| compound | symmetry | system | theory | result |
|---|---|---|---|---|
| MoSeTe on CdI2 | - | - | r²SCAN+rVV10 | interface binding energy 12.58 meV/Å^2; interfacial distance 3.898 angstrom; interface dipole 0.043 eV |
| cubic ZnS(100) on hexagonal GaN(11-20) | - | - | r²SCAN+rVV10 | ideal work of separation 1.61 J m⁻²; shortest interfacial contact distance 1.93 angstrom; interface dipole -0.630 eV |
| Ti2In | P6_3/mmc | (11-20)-oriented surface, film thickness 9.4 Å | DFT-r2SCAN | surface energy per unit area 1.6 J m⁻² |
| Mg5NiPd4 | P4/mmm | - | DFT-r2SCAN | nearest-neighbour Mg–Ni distance 2.64 angstrom; nearest-neighbour Mg–Pd distance 2.72 angstrom |